Calculated properties

| Formula | Space group | Case | Functional | Result |
|---|---|---|---|---|
| PdPt5 | Cmmm | - | r²SCAN | imaginary dielectric function ε_2 (interband only) at 3 eV 8.4; imaginary dielectric function ε_2 (interband only) at 5 eV 4.8 |
| Sr3Ga4O9 | P-1 | - | strained cells' stresses (r2SCAN) | longitudinal (P-wave) modulus fed into AMSET 124 GPa |
| ScRh2Al | P4/mmm | - | r²SCAN | mean Sc Bader volume 9.2 Å³; mean Rh Bader volume 21.4 Å³; mean Al Bader volume 7.2 Å³ |
| tellurium(VI) oxide | P6322 | tellurium-site vanadium, substituted fraction x = 1/12 | r2SCAN+D3(BJ)-ATM | M_tot per cell 1 μB; maximum spin magnetic moment on a single atom 0.143 μB |